NiAlGe2 (space group P-3m1) was studied in r²SCAN, where its mass density equals 5.51 g/cc, its energy above the convex hull of competing phases equals 22 meV atom⁻¹, its cohesive energy E_c equals 4.32 eV atom⁻¹ and its density of states at the Fermi level equals 0.19 per eV per atom.

Within r2SCAN+rVV10, FePt5I12 (space group I-4m2) is found to have a mass density of 6.48 g/cc, an energy above the convex hull of competing phases of 171 meV atom⁻¹ and a cohesive energy E_c of 2.99 eV atom⁻¹.

BCu3O5 (space group P21/c, No. 14) was studied in r²SCAN, where its mass density equals 5.46 g/cc, its energy above the convex hull of competing phases equals 25 meV atom⁻¹ and its cohesive energy E_c equals 4.78 eV atom⁻¹.

Within r²SCAN, MoO6RuSc (space group P-421m, No. 113) is found to have a mass density of 5.56 g/cc, an energy above the convex hull of competing phases of 66 meV atom⁻¹, a cohesive energy E_c of 5.94 eV atom⁻¹ and a density of states at the Fermi level of 0.16 per eV per atom.